Computed values

| compound | space group | theory | remark | Seebeck coefficient α (undoped, direction of maximum σ, T = 300 K) [μV/K] | Seebeck coefficient α (undoped, direction of maximum σ, T = 600 K) [μV/K] | Seebeck coefficient α (undoped, direction of maximum σ, T = 900 K) [μV/K] | intrinsic thermopower along the second most conductive direction at room temperature [μV/K] | intrinsic thermopower along the second most conductive direction at 600 K [μV/K] | intrinsic thermopower along the second most conductive direction at 900 K [μV/K] |
|---|---|---|---|---|---|---|---|---|---|
| Cu2CdSnSeS3 | Cm | r2SCAN+SOC | The undoped crystal's own electrons and holes change the coefficient by 10 μV/K or more up to 10¹⁸ per cm³ at 300 K, up to 10¹⁹ at 600 K and up to 10²⁰ at 900 K, and the second set's often at heavier doping and lower temperature too. Those values, of which some even have their sign reversed, hang on the gap, and on giving electrons and holes the same relaxation time. r2SCAN usually makes a gap too narrow. HSE06 gives these bands a gap of 0.97 eV | -297 | -147 | -109 | -246 | -128 | -83 |